DFT results

Q: What does r²SCAN+rVV10 give for non-crystalline ITZO (In:Sn:Zn = 38:31:31) (remark: a learned potential made the glass)?
A: The density is 6.560 g/cm³, the E is 113.472 GPa, the cation coordination number (mean) is 5.393, the avg. bond length is 2.093 angstrom and the formation energy per atom is -1.725 eV per atom.

Q: What does r²SCAN+rVV10 give for Fm-3m Ar(110) on F-43m YPtSb(110)?
A: The separation work is 0.139 J m-2, the minimum atom–atom distance between film and substrate is 3.09 angstrom and the interfacial dipole energy is -0.644 eV.

Q: What does r²SCAN+rVV10 give for LiNbCl6 in R-3?
A: The distance to the convex hull is 21 meV atom⁻¹, the cohesive energy (E_coh) is 3.73 eV per atom and the density is 2.83 g/cm³.

Q: What does r2SCAN meta-GGA give for TlAgTe in P-6m2?
A: The density is 7.864 g/cm³, the mean distance to the closest neighbouring atom is 3.040 angstrom, the length of lattice vector a is 4.757 angstrom, the cell length c is 4.739 angstrom and the mean Tl-site bond distance (CN = 12) is 3.627 angstrom.

Q: What does Boltzmann equation in r²SCAN give for CoS in P63mc (temperature: 300)?
A: The ⟨Γ/ω⟩ (phonon BTE, r2SCAN, 300 K) is 0.90 % and the fractional contribution of intermode tunnelling to κ_ph at room temperature from the phonon Boltzmann equation in r2SCAN is 0.00 %.

Q: What does GGA-PBEsol give for Y2AuO2 in I4/mmm?
A: The enthalpy of formation is -2.66 eV per atom.

Q: What does r²SCAN+rVV10 give for La6GeP2Te3 in C2/m?
A: The EFG tensor eigenvalue V_zz for Ge is 1.04 ×10²¹ V/m², the quadrupole asymmetry parameter for germanium is 0.62, the magnitude of C_Q(Ge) is 4.93 MHz, the highest-frequency Ge NQR line is 0.796 MHz, the EFG tensor eigenvalue V_zz for P is 0.42 ×10²¹ V/m² and the quadrupole asymmetry parameter for phosphorus is 0.59.

Q: What does HSE06 hybrid DFT give for C6H4N2O5 in P212121?
A: The theoretical minimum vertical gap between the valence and conduction bands is 3.13 eV and the theoretical energy gap including spin-orbit interaction is 3.13 eV.